MACE-MPA-0 (machine-learned potential) predicts that YAlTa2O8 in I-4, No. 82 has a conventional cell volume (24 atoms) of 266.7 Å³.
PET-OMat-S (machine-learned potential) predicts that Cs3RbAuBr3 in Amm2, No. 38 has a unit-cell volume (Z = 2) of 785.4 Å³ and a volume per atom of 49.09 Å³.
r²SCAN+rVV10 gives In2Te3 in P2_1, No. 4 a conventional cell volume of 821.4 Å³ and a number of formula units Z of 4.
PET-OMat-S (machine-learned potential) predicts that ErSc in P-6m2, No. 187 has a cell volume of 55.44 Å³ and a number of atoms in the cell of 2.
PBEsol gives Zn2Cd3S3Se2 in Imm2, No. 44 a cell volume V (20 atoms) of 474.1 Å³.
r²SCAN predicts that In4As3PS8Se8 in C2 has a conventional cell volume (48 atoms) of 1340 Å³.
r²SCAN+rVV10 predicts that Zn(NH3)CN2 in P2_1/c, No. 14 has a cell volume V of 325.1 Å³, a number of atoms in the cell of 32 and a volume per atom of 10.16 Å³.
SevenNet-l3i5 (machine-learned potential) gives Zr2SiSb3 in P-4m2 a volume of the unit cell of 134.3 Å³ and a number of formula units Z of 1.
HISS gives ZrRhAs in P4/nmm, No. 129 a cell volume of 117.8 Å³ and a number of formula units Z of 2.
AM05 gives B2 LiAu a volume of the conventional unit cell (2 atoms) of 28.80 Å³ and a volume per atom of 14.40 Å³.
PBEsol gives KAuBr3 in C2/m, No. 12 a cell volume of 626.8 Å³, a number of formula units Z of 4 and a volume per atom of 31.34 Å³.
PBEsol predicts that Cu3PBi in Pmm2, No. 25 has a unit cell volume (Z = 1) of 87.64 Å³.
HSE06 gives Mn2GaSi in Cmmm, No. 65 (remark: doubtful) a cell volume (Z = 2) of 123.7 Å³.
PBEsol gives RbNaLi2O2 in Pmn2_1, No. 31 a unit-cell volume of 188.4 Å³ and a number of formula units Z of 2.
r²SCAN+rVV10 predicts that Mg2HfSn2Se8 in P2_1, No. 4 has a unit-cell volume of 1336 Å³ and a number of formula units Z of 4.
PBE gives Hf3Ta2V2O13 in C2/m, No. 12 a unit cell volume (Z = 2) of 522.0 Å³.